{"formula": "orthorhombic CoB", "sg": "Cmcm, orthorhombic", "xc": "PET-OMat-S (machine-learned potential)", "volume of the unit cell [Å³]": 62.52, "number of formula units Z": 4}
{"formula": "tetragonal AgCu₂InS₄", "sg": "I4̄2m, tetragonal", "xc": "r2SCAN meta-GGA", "unit cell volume (16 atoms) [Å³]": 328.6, "volume per atom [Å³]": 20.54}
{"formula": "rhombohedral LiBiO₃", "sg": "R3̄, rhombohedral", "xc": "HSE06 hybrid DFT", "cell volume (hexagonal axes) [Å³]": 375.0, "number of formula units Z": 6}
{"formula": "trigonal Sc₃Ga₂AlN₆", "sg": "P3m1, trigonal", "xc": "DFT (PBE)", "conventional cell volume (Z = 1) [Å³]": 156.1}
{"formula": "tetragonal LaAsS₄", "sg": "I4₁/a, tetragonal", "xc": "DFT (PBEsol)", "conventional cell volume (Z = 4) [Å³]": 548.1}
{"formula": "orthorhombic Pb₃Ga₅", "sg": "C222, orthorhombic", "xc": "DFT-LDA", "cell volume V [Å³]": 357.2, "number of formula units Z": 2}
{"formula": "tetragonal Rh₅AuGa₄", "sg": "P4/mmm, tetragonal", "xc": "r2SCAN meta-GGA", "cell volume [Å³]": 139.9, "number of atoms in the cell": 10, "volume per atom [Å³]": 13.99}
{"formula": "K3YU2O9", "sg": "P-3m1", "xc": "r2SCAN meta-GGA", "unit cell volume [Å³]": 236.1, "number of formula units Z": 1}
{"formula": "monoclinic Bi₂Te₃", "sg": "C2/c, monoclinic", "xc": "LAK", "remark": "doubtful: it relaxed to a cell whose proportions differ from the given one's by over 8%", "unit cell volume [Å³]": 842.5, "number of formula units Z": 4}
{"formula": "CuGaSe2", "sg": "P-4m2", "xc": "BEEF-vdW", "unit cell volume [Å³]": 92.95, "number of formula units Z": 1, "volume per atom [Å³]": 23.24}
{"formula": "tetragonal Hf₅WZn₂", "sg": "I4/mmm, tetragonal", "xc": "DFT (PBEsol)", "remark": "doubtful: it relaxed to a cell whose proportions differ from the given one's by over 8%", "unit cell volume (Z = 2) [Å³]": 296.0}
{"formula": "PbSi2GeSn2", "sg": "P3m1", "xc": "DFT (PBEsol)", "unit-cell volume [Å³]": 170.1, "number of formula units Z": 1}
{"formula": "tetragonal Ga₄PBi₂Sb", "sg": "I4̄2m, tetragonal", "xc": "DFT (PBEsol)", "conventional cell volume [Å³]": 440.7, "number of formula units Z": 2}
{"formula": "monoclinic Ga₂Al₂AsSb₃", "sg": "C2, monoclinic", "xc": "vdW-DF2", "unit cell volume [Å³]": 498.2, "number of atoms in the cell": 16}
{"formula": "A15 Nb₃Ge", "xc": "PET-MAD-S 1.6 (machine-learned potential)", "unit-cell volume (Z = 2) [Å³]": 137.7}
{"formula": "Hf4RhZn", "sg": "P4/mmm", "xc": "r2SCAN+rVV10", "cell volume V (Z = 1) [Å³]": 113.0}
{"formula": "tetragonal Ba₂ZrTiO₆", "sg": "P4/mmm, tetragonal", "xc": "r2SCAN+rVV10", "unit-cell volume (10 atoms) [Å³]": 137.3}
{"formula": "monoclinic Ag₂ScRuO₅", "sg": "Cm, monoclinic", "xc": "r2SCAN meta-GGA", "unit cell volume (Z = 12) [Å³]": 1433}
{"formula": "monoclinic (N₂O)(Br₂)", "sg": "P2₁, monoclinic", "xc": "r2SCAN+rVV10", "unit cell volume [Å³]": 226.5, "number of atoms in the cell": 10}
{"formula": "Pd5CdAs", "sg": "P4/mmm", "xc": "MS-PBEl", "cell volume [Å³]": 112.0, "number of formula units Z": 1}
{"formula": "tetragonal ScRh₂Cu", "sg": "P4/mmm, tetragonal", "xc": "r2SCAN meta-GGA", "unit cell volume (Z = 1) [Å³]": 57.39, "volume per atom [Å³]": 14.35}
{"formula": "orthorhombic WMoO₄", "sg": "Cmmm, orthorhombic", "xc": "DFT (PBEsol)", "volume of the conventional unit cell [Å³]": 131.1, "number of formula units Z": 2, "volume per atom [Å³]": 10.92}
{"formula": "tetragonal FeCoPd", "sg": "P4mm, tetragonal", "xc": "r2SCAN meta-GGA", "cell volume [Å³]": 76.38, "number of atoms in the cell": 6}
{"formula": "trigonal Ti₂Ru", "sg": "P3̄m1, trigonal", "xc": "DFT (PBEsol)", "conventional cell volume [Å³]": 88.42, "number of atoms in the cell": 6, "volume per atom [Å³]": 14.74}
{"formula": "monoclinic K₃Ta₂AsS₁₁", "sg": "Cc, monoclinic", "xc": "r2SCAN+D4", "cell volume V (68 atoms) [Å³]": 1684}
{"formula": "monoclinic Cs₂Cu₃Se₃", "sg": "Cm, monoclinic", "xc": "DFT (PBEsol)", "unit cell volume [Å³]": 408.2, "number of atoms in the cell": 16}
{"formula": "Ti3O5(SO3)", "sg": "P1", "xc": "r2SCAN+U", "volume of the unit cell (12 atoms) [Å³]": 154.8, "volume per atom [Å³]": 12.90}
{"formula": "NiAl3", "sg": "C2/m", "xc": "EAM (force field)", "unit cell volume [Å³]": 110.9, "number of formula units Z": 2}
{"formula": "tetragonal InBP₂", "sg": "P4̄m2, tetragonal", "xc": "r2SCAN meta-GGA", "cell volume V (Z = 1) [Å³]": 71.35}
{"formula": "orthorhombic RuAl₂Si", "sg": "Pna2₁, orthorhombic", "xc": "r2SCAN meta-GGA", "unit cell volume [Å³]": 240.3, "number of formula units Z": 4, "volume per atom [Å³]": 15.02}
{"formula": "rhombohedral SrSn₂P₂", "sg": "R3̄m, rhombohedral", "xc": "DFT (PBE)", "volume of the conventional unit cell (hexagonal axes, Z = 3) [Å³]": 401.2}
{"formula": "cubic Sn₄Te₃Se", "sg": "Pm3̄m, cubic", "xc": "PET-OMAD-S (machine-learned potential)", "cell volume V [Å³]": 239.7, "number of formula units Z": 1}